{"compound": "Hf6PtPd", "space_group": "Pm-3, cubic", "method": "PBEsol", "volume of the conventional unit cell [Å³]": 152.9, "number of atoms in the cell": 8, "volume per atom [Å³]": 19.11}
{"compound": "MnFe2Pt3", "space_group": "P2/m, monoclinic", "method": "PBEsol", "remark": "not the ground state", "volume of the conventional unit cell [Å³]": 81.98, "number of formula units Z": 1}
{"compound": "Ba2LaRuS5O", "space_group": "I4mm, tetragonal", "method": "r2SCAN", "remark": "not the ground state", "volume of the conventional unit cell [Å³]": 489.7, "number of atoms in the cell": 20, "volume per atom [Å³]": 24.49}
{"compound": "HfZr2Pt4Bi4", "space_group": "C2, monoclinic", "method": "r2SCAN", "volume of the conventional unit cell (Z = 2) [Å³]": 540.7}
{"compound": "Ag2CaPbCl6", "space_group": "R3", "method": "PBEsol", "volume of the conventional unit cell (hexagonal axes) [Å³]": 774.0, "number of atoms in the cell": 30, "volume per atom [Å³]": 25.80}
{"compound": "rutile-type PdF2", "space_group": "P4_2/mnm, tetragonal", "method": "SevenNet-l3i5 (machine-learned potential)", "remark": "doubtful: it relaxed to a cell whose proportions differ from the given one's by over 8%", "volume of the conventional unit cell (6 atoms) [Å³]": 85.19}
{"compound": "FeAl3O6", "space_group": "R-3c", "method": "r2SCAN+U", "volume of the conventional unit cell (hexagonal axes, 120 atoms) [Å³]": 1074}
{"compound": "YCuP2Se6", "space_group": "P-31c", "method": "r2SCAN+D3(BJ)", "volume of the conventional unit cell (20 atoms) [Å³]": 487.8}
{"compound": "Li2EuGeS4", "space_group": "I-42m, tetragonal", "method": "revPBE+D3", "volume of the conventional unit cell (Z = 2) [Å³]": 309.0, "volume per atom [Å³]": 19.31}
{"compound": "1T-GeTe2", "space_group": "P-3m1", "method": "LDA", "volume of the conventional unit cell [Å³]": 77.95, "number of formula units Z": 1}
{"compound": "Y4Au4SiGe3", "space_group": "Cm, monoclinic", "method": "r2SCAN", "volume of the conventional unit cell [Å³]": 499.6, "number of atoms in the cell": 24}
{"compound": "FePtNi2", "space_group": "Pmm2, orthorhombic", "method": "MACE-MPA-0 (machine-learned potential)", "volume of the conventional unit cell (Z = 2) [Å³]": 100.2, "volume per atom [Å³]": 12.53}
{"compound": "CdHg3S2TeSe", "space_group": "Amm2, orthorhombic", "method": "PET-MAD-S 1.6 (machine-learned potential)", "volume of the conventional unit cell (16 atoms) [Å³]": 466.0}
{"compound": "Hf2Zr5N7", "space_group": "C2/m, monoclinic", "method": "PET-OMat-S (machine-learned potential)", "volume of the conventional unit cell (28 atoms) [Å³]": 336.0}
{"compound": "GeSi3", "space_group": "Cm, monoclinic", "method": "GFN1-xTB (tight binding)", "volume of the conventional unit cell [Å³]": 360.7, "number of formula units Z": 4}
{"compound": "FrScTe2", "space_group": "P6_3/mmc, hexagonal", "method": "rVV10", "volume of the conventional unit cell [Å³]": 298.3, "number of atoms in the cell": 8}